Calculations on AgCuAl2Se4 [I-42m, tetragonal] with r2SCAN yield a square of the largest thickness-shear coupling factor k of 0.1 %, a max. e31,f (clamped film) of 0.09 C/m2 and a highest piezoelectric harvester figure of merit of 0.1 GPa.